Calculated properties

When Ba3FeMoTcO9 (P4mm) is calculated with DFT-r2SCAN, the density is 6.73 g/cm³, the energy above competing phases is 33 meV/atom, the cohesive energy is 5.71 eV/atom and the states at Fermi level is 0.25 per eV per atom. We ran DFT-r2SCAN on Cr₄TaTi (F4̄3m) (+2% biaxial strain parallel to (110)) and found that its density is 8.818 g/cm³, its mean distance to the nearest neighbour is 2.548 Å, its shortest distance from Ti to its first shell of neighbours is 2.817 Å, its longest distance from Ti to its first shell of neighbours is 3.023 Å and its strain normal to the (110) plane is -1.861 %. We ran DFT-r2SCAN on CuCo₆Y₁₂ (Im3̄) and found that its density is 5.48 g/cm³, its energy above competing phases is 63 meV/atom, its cohesive energy is 4.34 eV/atom and its states at Fermi level is 0.71 per eV per atom. We ran DFT-r2SCAN on Eu2Co17 (R-3m) and found that its density is 8.93 g/cm³, its cohesive energy is 4.44 eV/atom and its states at Fermi level is 0.90 per eV per atom. We ran r2SCAN+rVV10 on rock-salt NaH and found that its density is 1.46 g/cm³, its energy above competing phases is -298 meV/atom and its cohesive energy is 2.03 eV/atom. In the lab, it shows a density of 1.38 g/cm³ (rock salt, direct determination) and a cohesive energy of 91.7 kcal/mol. When ZrSiAs (P4/nmm) is calculated with DFT-r2SCAN, the density is 5.92 g/cm³, the energy above competing phases is 64 meV/atom, the cohesive energy is 5.23 eV/atom and the states at Fermi level is 0.30 per eV per atom. When AlIn₂P₃ (Imm2) is calculated with r2SCAN+rVV10, the density is 4.09 g/cm³, the energy above competing phases is 5 meV/atom and the cohesive energy is 3.75 eV/atom. When Li3Zn2Ga9 (Immm) is calculated with DFT-r2SCAN, the density is 5.43 g/cm³, the energy above competing phases is 55 meV/atom, the cohesive energy is 2.54 eV/atom and the states at Fermi level is 0.19 per eV per atom.